Computed values

Q: What does PBE+D3 give for stishovite (silicon dioxide) (P42/mnm)?
A: The unit cell volume (6 atoms) is 47.74 Å³.

Task: estimate the PET-OMat-S (machine-learned potential) result for monoclinic Sn5SiC2 (Pm).
Answer: volume of the unit cell 199.8 Å³ and number of formula units Z 1

Task: estimate the rev-vdW-DF2 result for InAlSe2 (Pnma).
Answer: cell volume 436.2 Å³ and number of formula units Z 4

Task: estimate the r2SCAN result for CoAuS2 (R-3m).
Answer: volume of the unit cell (hexagonal axes) 202.2 Å³ and number of formula units Z 3

Task: estimate the r2SCAN result for tetragonal Zr2Si2AsS (P4/nmm).
Answer: volume of the unit cell 211.1 Å³, number of formula units Z 2 and volume per atom 17.59 Å³

Q: What does r2SCAN+rVV10 give for triclinic PbC6ClF (P-1)?
A: The unit cell volume is 255.4 Å³ and the number of atoms in the cell is 18.

Task: estimate the PBEsol result for tetragonal ZrAgGe2 (P4/nmm).
Answer: unit-cell volume 140.2 Å³ and number of formula units Z 2

Q: What does r2SCAN give for monoclinic SrWN3 (P21/c)?
A: The unit cell volume (20 atoms) is 351.4 Å³.

Task: estimate the HSE06+D3 result for TaS2I2 (C2/m).
Answer: unit-cell volume 536.6 Å³ and number of formula units Z 4

Q: What does r2SCAN+rVV10 give for Ag2HgSe2 (C2/m)?
A: The volume of the unit cell (10 atoms) is 245.5 Å³.

Q: What does r2SCAN+rVV10 give for rhombohedral Cs2Ag2HgCl6 (R-3m)?
A: The unit cell volume (hexagonal axes, Z = 3) is 1012 Å³.

Task: estimate the r2SCAN result for rhombohedral Ti5CO2N2 (R-3m).
Answer: unit-cell volume (hexagonal axes) 292.5 Å³ and number of atoms in the cell 30

Q: What does PBEsol give for cubic perovskite CsCaF3 (Pm-3m) (remark: doubtful)?
A: The cell volume V is 90.91 Å³ and the number of atoms in the cell is 5.

Task: estimate the PBEsol result for CsRbCd2As2 (P4mm).
Answer: unit-cell volume 178.9 Å³ and number of atoms in the cell 6

Task: estimate the PET-OMat-S (machine-learned potential) result for monoclinic Cd2Hg2ZnSe3S2 (Cm).
Answer: unit cell volume 545.9 Å³ and number of formula units Z 2

Task: estimate the rev-vdW-DF2 result for trigonal LiSi (lithium monosilicide) (P3m1).
Answer: unit-cell volume 70.35 Å³, number of formula units Z 2 and volume per atom 17.59 Å³